{"formula": "V12AlCa3O32", "sg": "P1, No. 1", "xc": "HSE06 hybrid DFT", "remark": "the magnetic order is undecided", "total spin moment per formula unit [μB]": 5.00}
{"formula": "NiWO4", "sg": "P2/c", "xc": "SCAN+rVV10", "remark": "not the ground state", "magnetic moment per formula unit [μB]": 2.00}
{"formula": "CrCsSe", "sg": "P4/nmm, No. 129", "xc": "r2SCAN+rVV10", "net magnetic moment [μB/formula unit]": 0.00}
{"formula": "CdCrSe2", "sg": "R3m", "xc": "GGA-PBE", "remark": "another spin order may be lower", "magnetic moment per formula unit [μB]": 4.0}